First-principles data

trigonal SnSr2Cs3Br9 (P-3m1) | r²SCAN+rVV10 | band centre from the valence band top (filled shells, Br 4p) -1.99 eV
rhombohedral Hf4BaS8 (R-3m) | r²SCAN+rVV10 | reflectance (450 nm) 31 % | reflectance (550 nm) 18 % | reflectance (633 nm) 13 % | reflectance (650 nm) 12 %